Computed values

Within r²SCAN, Y3Ni2Ga4 in C2/m is found to have a cell volume of 341.5 Å³, a number of formula units Z of 2 and a volume per atom of 18.97 Å³.
Within rVV10, WReS3Se in P3m1 is found to have a cell volume V of 114.0 Å³, a number of formula units Z of 1 and a volume per atom of 19.01 Å³.
vacancy-ordered double perovskite Rb2TeCl6 was studied in r²SCAN, where its cell volume (36 atoms) equals 1086 Å³.
Within PET-OMat-S (machine-learned potential), CaNiIn4 in Cmcm is found to have a unit cell volume (Z = 4) of 553.7 Å³.
In6Ga4AsP5Sb4 in C2 was studied in GGA-PBEsol (remark: doubtful: it relaxed to a cell whose proportions differ from the given one's by over 8%), where its unit cell volume equals 1075 Å³ and its number of atoms in the cell equals 40.
CsNaHgF6 in P312 was studied in SOGGA, where its cell volume (Z = 1) equals 187.1 Å³.
Within GGA-PBEsol, In2Ga2AsSb3 in P3m1 is found to have a unit cell volume of 240.7 Å³ and a number of formula units Z of 1.
Within GGA-PBE, SnSiGe in Cm is found to have a unit cell volume (12 atoms) of 315.7 Å³.
EuLuF5 in C2/c was studied in r²SCAN, where its unit cell volume equals 370.4 Å³ and its number of formula units Z equals 4.
Within LAK, WTa2Mo6 in P-31m is found to have a unit cell volume (9 atoms) of 151.4 Å³.
zinc-blende AlP was studied in GGA-PBE, where its unit cell volume (8 atoms) equals 167.3 Å³.
Within GGA-PBEsol, W2Mo in Cmmm is found to have a volume of the unit cell of 186.9 Å³ and a number of atoms in the cell of 12.
Tl2ZnZrS4 in C2/m was studied in MACE-MPA-0 (machine-learned potential), where its unit cell volume (Z = 2) equals 384.4 Å³.
Within r²SCAN, SrLa2Al2O7 in I4mm is found to have a cell volume (Z = 2) of 286.1 Å³ and a volume per atom of 11.92 Å³.
Within HSE, w-BN is found to have a unit cell volume (Z = 2) of 23.32 Å³.
Within OFR2, TiMo in Fd-3m is found to have a cell volume of 250.5 Å³ and a number of formula units Z of 8.